First-principles data

[r2SCAN meta-GGA] cubic zirconium antimonide (ZrSb) in P2_13, (100)-oriented surface, terminated by ZrSb over ZrSb: directionally averaged tensile surface stress = 1.6 N/m
[r2SCAN meta-GGA] orthorhombic silver tantalum sulfide (AgTaS3) in Cmcm: ratio of bulk modulus to shear modulus = 2.40, vl = 4.59 km/s, shear wave velocity = 2.38 km/s, average elastic wave velocity vm = 2.66 km/s, characteristic Debye temperature Θ = 299 K, lower limit of lattice thermal conductivity = 0.74 W/(m K)
[PET-MAD-S 1.6 (machine-learned potential)] monoclinic Ga2Al4N3As3 in Cm, +1.6% uniaxial deformation along [100], cell otherwise fixed (remark: doubtful: this method may have relaxed the cell to another structure than the given one): energy relative to the unstrained structure = -0.305 meV atom⁻¹, applied uniaxial stress (σ > 0 for tension) = -1.937 GPa
[B1WC] rhombohedral barium lanthanum tantalum oxide (Ba2LaTaO6) in R-3, (10-10) plane strained biaxially by +2.4%, remaining dimensions unchanged: calculated min. direct gap = 4.893 eV
[r2SCAN+rVV10] Cs2SrSnCl6 in Fm-3m: centroid of the occupied Cl 3p PDOS (E_VBM = 0) = -2.60 eV
[r2SCAN + spin-orbit coupling] orthorhombic barium zinc fluoride (BaZnF4) in Cmc2_1, valence-band holes: absolute Seebeck coefficient S(T = 600 K) at doping level N = 1e+18 cm⁻³ = 858 μV/K, absolute Seebeck coefficient S(T = 600 K) at doping level N = 1e+19 cm⁻³ = 659 μV/K, absolute Seebeck coefficient S(T = 600 K) at doping level N = 1e+20 cm⁻³ = 460 μV/K, absolute Seebeck coefficient S(T = 600 K) at doping level N = 1e+21 cm⁻³ = 260 μV/K
[r2SCAN+rVV10 with HSE06 band edges] cubic AlAs(100) covered by monoclinic ZrSe3(001): barrier height for holes going from ZrSe3 to AlAs = -0.416 eV, barrier height for electrons going from AlAs to ZrSe3 = -1.45 eV
[r2SCAN+rVV10] triclinic C30H40S8 in P-1: electron effective mass for density of states calculations = 6.0 m_e, effective density of states at the conduction band edge at 300 K = 3.7e+20 per cm³, ΔE to next CB = 1.36 eV, mh = 4.2 m_e, hole density-of-states effective mass = 4.2 m_e, 300 K effective density of valence-band states NV = 2.2e+20 per cm³
[r2SCAN meta-GGA] tetragonal HfFeBC in P4/nmm: DOS at EF with SOC = 0.23 per eV per atom, cohesive energy including spin-orbit coupling = 6.68 eV per atom
[r2SCAN meta-GGA] cubic lanthanum indium aluminum oxide (La8InAl7O24) in Pm-3m: elastic constant C11 = 357 GPa, elastic constant C12 = 128 GPa, elastic constant C44 = 141 GPa
[r2SCAN meta-GGA] cubic Th6Mn23 intermetallic in Fm-3m: N_6d(EF) of Th in states/(eV·Th atom) = 0.68, N_5f(EF) of Th in states/(eV·Th atom) = 0.18, N_3d(EF) of Mn in states/(eV·Mn atom) = 0.31
[r2SCAN+rVV10] Rh(001)/zircon-type YPO4(100): interfacial distance = 2.00 Å
[r2SCAN meta-GGA] rhombohedral silver gold sulfide (Ag3AuS2) in R32: optical permittivity ε_opt = 7.42, ionic dielectric constant ε_ion = 5.73, RI = 2.72, refractive index anisotropy (Δn) = 0.133, sub-bandgap reflectance = 0.214, electronic polarizability volume = 23.2 Å³ per formula unit
[r2SCAN+U] paramontroseite VO2 in Pnma: Im ε_inter at ħω = 3 eV = 1.9, Im ε_inter at ħω = 5 eV = 6.1
[r2SCAN+rVV10] monoclinic MnTeSe4 in C2/m: principal component of the electric field gradient at the manganese site = 0.83 ×10²¹ V/m², manganese electric field gradient (EFG) asymmetry parameter = 0.48, abs(CQ) for Mn = 6.64 MHz, highest NQR transition frequency for Mn = 1.91 MHz, principal component of the electric field gradient at the tellurium site = 6.13 ×10²¹ V/m², tellurium electric field gradient (EFG) asymmetry parameter = 0.25
[r2SCAN+rVV10] glassy As21Ge44Se35 (remark: a learned potential made the glass; its conductivities tend to be high): Cahill-Pohl minimum thermal conductivity at 300 K = 0.40 W/(m K), high-T Cahill-Watson-Pohl minimum thermal conductivity = 0.41 W/(m K), longitudinal sound velocity = 3.05 km/s, shear wave velocity = 1.69 km/s
[r2SCAN meta-GGA] Ga-1212 (Sr2PrCu2GaO7): ΔEf = -2.3 eV per atom
[r2SCAN meta-GGA] monoclinic magnesium tantalum niobium nitride (Mg2TaNbN4) in P2/m: volume-normalized absorption cross section of a small nanosphere in water (400–700 nm) = 16 μm²/μm³, volume-normalized absorption cross section of a small nanosphere in water (700–1350 nm) = 13 μm²/μm³
[r2SCAN meta-GGA] tetragonal RuIr6Cu intermetallic in P4/mmm: real permittivity ε′ at 633 nm = -31, imaginary permittivity ε″ at 633 nm = 39
[a hydrogen-like model (on r2SCAN's band mass)] stannite Cu2HgSnSe4, lithium at an interstitial site (remark: a hydrogen-like estimate): donor level below the CBM = 0.01 eV, depth of the defect's deepest level from the nearer band edge = 0.01 eV
[r2SCAN meta-GGA] triclinic Sc5SeS5 (010) surface in P-1, thickness t = 16.4 Å: surface formation energy = 1.5 J/m2
[r2SCAN meta-GGA] TiNi in Pnma: net magnetic moment μ = 0.0 Bohr magnetons per atom
[HSE06 hybrid DFT] tetragonal V2MoCu intermetallic in P4/mmm: density of states N(E) averaged over approximately EF ± 0.2 eV = 0.598 states/eV per atom, average band velocity magnitude at EF = 3.573 10⁵ m/s
[r2SCAN+rVV10] triclinic C8H14O12Zn in P-1: O 2p orbital occupancy per atom = 4.8, centroid of the occupied O 2p PDOS (E_VBM = 0) = -3.35 eV